DFT results

* CoAgAl [P3m1]: r2SCAN meta-GGA volume of the conventional unit cell (3 atoms) 43.15 Å³, volume per atom 14.38 Å³
* ScSbNi2O6 [R3]: DFT (PBEsol) (remark: not the ground state) cell volume V (hexagonal axes, 30 atoms) 321.2 Å³, volume per atom 10.71 Å³
* MnCo4Ni2 [Cm]: MEAM (force field) conventional cell volume 156.0 Å³, number of atoms in the cell 14, volume per atom 11.14 Å³
* NaCl-type CuCl: PBE+U volume of the unit cell (8 atoms) 136.3 Å³
* In2GaAlP4 [P-4m2]: BEEF-vdW cell volume V 189.1 Å³, number of formula units Z 1
* CaNiSn3 [I4mm]: r2SCAN meta-GGA unit-cell volume (10 atoms) 237.3 Å³
* Mg4NbPt5 [P4/mmm]: r2SCAN meta-GGA unit cell volume 156.1 Å³, number of atoms in the cell 10, volume per atom 15.61 Å³
* MoPt5 [P-62m]: r2SCAN meta-GGA unit-cell volume 91.78 Å³, number of formula units Z 1
* In2GaAlP3As [Cm]: DFT (PBE) conventional cell volume 388.2 Å³, number of formula units Z 2, volume per atom 24.26 Å³
* 3C-SiC [F-43m]: PBE+D4 cell volume (8 atoms) 82.39 Å³, volume per atom 10.30 Å³
* YZnGa6 [Cmmm]: r2SCAN meta-GGA conventional cell volume 297.3 Å³, number of atoms in the cell 16, volume per atom 18.58 Å³
* LiMg2AlSe4 [I-4]: optB88-vdW volume of the conventional unit cell 403.3 Å³, number of formula units Z 2
* BaRhIrSn2 [P4/nmm]: SCAN volume of the conventional unit cell (Z = 2) 229.1 Å³
* HfGe2O6 [P42/mnm]: r2SCAN+rVV10 volume of the conventional unit cell (18 atoms) 185.8 Å³
* Sc4SeS4 [C2/m]: r2SCAN+rVV10 volume of the unit cell 360.9 Å³, number of formula units Z 2
* GaNb3N6 [Amm2]: r2SCAN meta-GGA conventional cell volume 261.8 Å³, number of atoms in the cell 20
* Ag7Zn5 [C2/m]: r2SCAN meta-GGA unit cell volume 381.1 Å³, number of atoms in the cell 24
* USbP [P4/nmm]: r2SCAN+rVV10 unit cell volume (6 atoms) 139.8 Å³
* SrCaTe2 [P4/mmm]: PET-OMat-S (machine-learned potential) unit cell volume 142.0 Å³, number of atoms in the cell 4, volume per atom 35.51 Å³
* TiTaZn2 [P4/mmm]: HSE06 hybrid DFT conventional cell volume 63.20 Å³, number of atoms in the cell 4
* Y2ZrN3 [P-3m1]: DFT (PBEsol) cell volume V 79.74 Å³, number of atoms in the cell 6, volume per atom 13.29 Å³
* Y2Co3Ru3B4 [P2/m]: r2SCAN meta-GGA unit-cell volume (Z = 1) 144.1 Å³
* Zr4GaP [I422]: r2SCAN meta-GGA unit-cell volume (Z = 2) 232.4 Å³
* C12H15ClN2O2S [P-1]: r2SCAN+rVV10 cell volume (66 atoms) 620.4 Å³
* Ca4Lu2Mn3Al9 [C2]: r2SCAN meta-GGA unit cell volume 736.2 Å³, number of atoms in the cell 36, volume per atom 20.45 Å³
* KNO2 [Imm2]: r2SCAN meta-GGA unit-cell volume (8 atoms) 147.4 Å³
* CuHg2AlSe4 [I-4]: SevenNet-l3i5 (machine-learned potential) unit cell volume (16 atoms) 419.9 Å³
* TlGaTe2 [I4/mcm]: r2SCAN+rVV10 volume of the unit cell 489.9 Å³, number of formula units Z 4
* CsUF6 [R-3]: r2SCAN meta-GGA volume of the conventional unit cell (hexagonal axes) 454.1 Å³, number of formula units Z 3
* ilmenite-type ZnTiO3 [R-3]: r2SCANh conventional cell volume (hexagonal axes) 308.6 Å³, number of atoms in the cell 30
* Ta2Al3C4 [P63/mmc]: r2SCAN meta-GGA conventional cell volume 200.5 Å³, number of formula units Z 2, volume per atom 11.14 Å³
* BaZn2Sb2 [Pnma]: PET-OMAD-S (machine-learned potential) unit cell volume (20 atoms) 539.8 Å³